PET-OMAD-S+D3(BJ) (machine-learned potential) run on Sc2AsPS8 (P1) finished: unit cell volume (Z = 1) = 242.0 Å³, volume per atom = 20.17 Å³
PBE run on 4H-ZnS finished: unit cell volume = 161.6 Å³, number of atoms in the cell = 8
r2SCAN run on yttrium copper phosphide Y2Cu4P5 (I4/mmm, no. 139) finished: unit cell volume (22 atoms) = 352.2 Å³
r2SCAN run on lanthanum iron germanide LaFeGe3 (I4mm, no. 107) finished: unit cell volume (10 atoms) = 192.3 Å³
r2SCAN run on yttrium gallium silicide Y3GaSi3 (Cmcm, no. 63) finished: unit cell volume (28 atoms) = 582.7 Å³
PBEsol run on strontium molybdenum oxide SrMoO3 (Imma, no. 74) finished: unit cell volume = 246.5 Å³, number of formula units Z = 4
PBEsol run on Zn4Sn2SiGeN8 (Pm) finished: unit cell volume (16 atoms) = 192.0 Å³
r2SCAN run on CaPtAu (Imma) finished: unit cell volume = 237.0 Å³, number of formula units Z = 4
PET-MAD-S 1.6 (machine-learned potential) run on intermetallic Ti5Pt3 (Cmmm, no. 65) finished: unit cell volume = 252.9 Å³, number of formula units Z = 2
r2SCAN run on Sc6Ge2AsSe3 (C2/m, no. 12) finished: unit cell volume (24 atoms) = 498.2 Å³
r2SCAN run on Hg-1212 (HgCu2CaBa2O6) finished: unit cell volume (12 atoms) = 191.4 Å³
r2SCAN run on NiLi3NCl (Pmm2, no. 25) finished: unit cell volume (Z = 1) = 84.42 Å³